We ran r2SCAN+rVV10 on a neutral vacancy on the antimony sublattice (V(Sb)) in CuSbAs₂ [I4̄2d, #122] (Sb-rich) (remark: ends as As on Sb's site beside a vacancy of As) and found that its formation energy is 0.55 eV.

When a neutral vacancy on the indium sublattice (V(In)) in BaInAlTe₄ [P4/nbm, #125] (In-rich) is calculated with r2SCAN+rVV10, the formation energy is 3.35 eV.

We ran r2SCAN+rVV10 on a neutral vacancy on the tellurium sublattice (V(Te)) in NaSr₄GaAs₂Te₃ [Cccm, #66] (Te-rich) and found that its formation energy is 4.22 eV.

When a neutral F interstitial in InMnVF6 [P312] (27-atom cell, from the pure elements) is calculated with DFT-r2SCAN (remark: doubtful: the cells may be in different spin or electronic states, so their differences needn't come from the stated change), the formation energy is -3.16 eV.